Simulation summary

[r²SCAN+U+rVV10] rhombohedral Fe1 Mn3 O8 (No. 166): net spin moment = 0.92 μB/atom
[r²SCAN with HSE06 band edges] Mg2SnSiP4 (I-4), Si vacancy, in the growth that favours it most: formation energy at the VBM for charge state -2 = 5.74 eV, formation energy at the VBM for charge state -3 = 8.71 eV
[DFT (r2SCAN)] pyrite-type palladium dinitride: formation energy from the elements = 0.42 eV per atom
[r²SCAN+U] orthorhombic tungsten(IV) oxide (No. 60): formation energy from the elements = -1.96 eV per atom; vs experimental value: WO2 (P21/c): formation enthalpy = -570.66 kJ/mol (298 K)